Computed values

| crystal | symmetry | functional | result |
|---|---|---|---|
| Sc2Mg5Zr | Amm2 | r²SCAN | average volume per atom 22.6 Å^3/atom |
| RbBaMn4As4 | P4/mmm | r²SCAN | calculated electronic band gap 0.00 eV |
| LuCoC | P4_2/mmc | r²SCAN | Lu 5d electron count per atom (filled states) 2.2; Lu 4f electron count per atom (filled states) 14; centre of gravity of the occupied Lu 4f states with respect to the Fermi energy -4.40 eV; Co 3d electron count per atom (filled states) 7.6; centre of gravity of the occupied Co 3d states with respect to the Fermi energy -2.60 eV; C 2p electron count per atom (filled states) 3.5 |
| PbP2O7 | P2_1 | r²SCAN + spin-orbit coupling | energy separation of the spin-split valence bands 8 meV; energy separation of the spin-split conduction bands 0.00 meV |